According to r²SCAN+rVV10, a random mixed crystal of Ge0.486Sr0.514Te (space group Fm-3m) has a mixing enthalpy of 79.0 meV atom⁻¹, an alloy interaction parameter of 0.632 eV per shared site, a mass per unit volume of 5.21 g cm⁻³ and a V/V_Vegard − 1 of 5.3 %.

At the DFT (r2SCAN) level, Ir1 Zn2 (space group Cmcm) shows an unscreened plasma frequency of 5.22 eV, an rms Fermi velocity ⟨v_F²⟩^(1/2) of 8.34 ×10⁵ m/s, a product of electrical resistivity ρ and carrier mean free path λ of 15.5 ×10⁻¹⁶ Ω m², a lowest Drude plasma frequency of 4.09 eV, a largest intraband plasma frequency of 6.90 eV and a ρλ product along the best axis of 9.36 ×10⁻¹⁶ Ω m².

According to r²SCAN + SOC, electrons in Ba3MgPtO6 (space group R-3c) (remark: The electrons are so heavy that they may hop rather than move in bands, which the calculation assumes) has a maximum power factor divided by relaxation time at room temperature of 9.8 ×10¹⁰ W/(m K² s), a maximum power factor divided by relaxation time at 600 K of 11 ×10¹⁰ W/(m K² s) and a maximum power factor divided by relaxation time at 900 K of 9.8 ×10¹⁰ W/(m K² s).

At the DFT (r2SCAN) level, Nb1 O6 Pu1 Rb1 (space group C2) shows a shortest Pu–O distance of 1.82 Å, a shortest Nb–O distance of 1.84 Å and a shortest Rb–O distance of 2.89 Å.

At the r²SCAN+rVV10 level, C14H12ClN5 (space group P-1) shows an E(VB) − E(VB−1) of 0.01 eV.

According to hybrid DFT (HSE06), Ruddlesden–Popper K3Cd2F7 has a calculated E_gap of 5.56 eV.

According to DFT (PBEsol), CuAl2-type iron distannide has an average surface energy γ_avg of the Wulff particle of 1.00 J m-2, an equilibrium morphology flatness of 1.133, an elongation of the equilibrium crystal habit of 1, a particle sphericity from the Wulff construction of 0.94 and a formation energy of a 5-nanometer particle of 0.101 eV per atom.

At the DFT (r2SCAN) level, the 119Sn Mössbauer parameters of F6 Sn2 V1 (space group C2/c) shows an isomer shift (IS) at the Sn site relative to CaSnO3 or SnO2 of 3.65 mm/s, a quadrupole splitting (QS) at the Sn site of 1.83 mm/s, a Sn-site Vzz of -21.8 ×10²¹ V/m² and an asymmetry parameter of the electric field gradient at Sn of 0.28.

At the DFT (r2SCAN) level, Al1 B6 O18 Sc1 Sr6 (space group R-3) shows a G-modulus of 55 GPa and a Young's modulus E of 139 GPa.

At the DFT (r2SCAN) level, N on O's site next to interstitial F in monoclinic ZrO2 (space group P21/c) (remark: N_O–F_i(0) can rearrange into a lower defect; N_O–F_i can rearrange into a lower defect) shows a (0/-2) charge transition level above the VBM of 1.72 eV.

According to r²SCAN+U, Nb1 Ni1 O6 Pt1 (space group P42nm) has a Ni-site Vzz of 0.06 ×10²¹ V/m², an asymmetry parameter of the electric field gradient at Ni of 0.67, an abs(CQ) for Ni of 0.239 MHz, a highest nuclear quadrupole resonance frequency of nickel of 0.128 MHz, a Nb-site Vzz of -2.75 ×10²¹ V/m² and an asymmetry parameter of the electric field gradient at Nb of 0.87.

At the DFT (r2SCAN) level, Ag8 La1 Se6 (space group R-3) shows a 4d-projected local density of states at the Fermi level per eV per silver atom of 0.18, a 5d-projected local density of states at the Fermi level per eV per lanthanum atom of 0.11, a 4f-projected local density of states at the Fermi level per eV per lanthanum atom of 0.18 and a 4p-projected local density of states at the Fermi level per eV per selenium atom of 0.84.

According to DFT (r2SCAN), Ge4 Hf3 Zr2 (space group P21/c) has an average Bader charge of Hf of 1.26 e, an average Bader charge of Zr of 1.37 e and an average Bader charge of Ge of -1.63 e.

According to r²SCAN+rVV10, CsP5 (space group Pmc21) has a B0 of 25 GPa.

At the DFT (r2SCAN) level, Cu1 Pt1 S3 Sb1 (space group P212121) shows an electronic part of the relative permittivity at the r²SCAN level of 18.17.

According to DFT (r2SCAN), lead(II) pyrovanadate (Pb2V2O7) (space group P21/c) has a bandgap pressure coefficient αP of -34.6 meV/GPa, a calculated derivative of the band gap with respect to ln V of 1.59 eV, a calculated V(∂Eg^dir/∂V) of 1.42 eV and an incompressibility K of 46.0 GPa.

At the r²SCAN+rVV10 level, Cs1 Hf1 Li1 Se3 (space group Cmcm) shows an E(VB) − E(VB−1) of 0.07 eV.

According to r²SCAN+rVV10 with HSE06 band edges, the K2MgH4(001)/tungsten diselenide (0001) heterojunction has a ΔEv (film relative to the substrate) of 0.400 eV and a ΔEc (film relative to the substrate) of 3.59 eV.

According to DFT (r2SCAN), Be2 Co3 Si1 (space group P-3m1) has a mean Bader atomic volume of cobalt of 13.6 Å^3, a mean Bader atomic volume of beryllium of 1.9 Å^3 and a mean Bader atomic volume of silicon of 9.8 Å^3.

At the DFT (r2SCAN) level, Co1 Ni4 Pt1 W6 (space group Amm2) shows a cell volume per atom of 13.4 A^3/atom.

At the optB88-vdW level, Pb4Se2STe (space group Cmmm) (remark: doubtful) shows an electron band mass of 0.12 mₑ.

According to hybrid DFT (HSE06), Ga1 O6 Sc2 V1 (space group R3) has a calculated E_gap of 3.14 eV.

According to DFT (r2SCAN), Ca2 O6 Pd1 Sc1 (space group P21/c) has a B0 of 162 GPa.

At the r²SCAN+rVV10 level, Au2 Br1 H3 Rb6 (space group C2/m) shows an electron effective mass along a direction 2° from [001] of 0.39 mₑ, an electron effective mass along the b axis of 0.69 mₑ and an electron eff. mass (2° off the (100) normal) of 1.9 mₑ.

According to DFT (r2SCAN), the (010) facet of O12 P1 Rb1 S2 Sb2 (space group P-1) (terminated by half a layer of O over half a layer of O and OS, from the bulk band edges) has a surface ionization potential of 7.78 eV.

According to r²SCAN+rVV10, Pm-3m ZrRh3(111) on P-1 Mg2V2O7(001) has a minimum interfacial distance of 2.08 Å and a potential step due to the interface dipole of 0.05 eV.

At the DFT (r2SCAN) level, Ca2 Co1 Cu3 Ge4 (space group P-4m2) shows a net spin moment of 0.00 μB/atom.

At the DFT (r2SCAN) level, Ag6 Al2 Mg1 (space group P42/mnm) shows a hyperbolic bandwidth of 0.00 eV and an absorptive part ε2 of the interband dielectric function averaged from 800 to 2500 nm of 30.

At the DFT (r2SCAN) level, the (101) facet of Au2 Zr1 (space group I4/mmm) (terminated by Au over Zr) shows a work function Φ of 4.88 eV.

According to hybrid DFT (HSE06), Cd2 O6 Sr1 Te1 (space group R-3) has an E_form of -1.52 eV per atom.

At the r²SCAN shifted to the HSE06 gap level, GdYbS3 (space group Cmcm) shows a calculated offset of the absorption onset above the band gap of 0.08 eV, a direct absorption edge (α = 10 μm⁻¹) of 1.85 eV, a direct absorption coefficient at 589 nm of 59 per μm and an ideal solar conversion efficiency of a 0.5 micron thick PV cell without phonon-assisted absorption of 26.9 %.

At the DFT (r2SCAN) level, Ba3 Lu2 O9 Tc1 (space group P-3m1) shows an E_form of -3.02 eV per atom.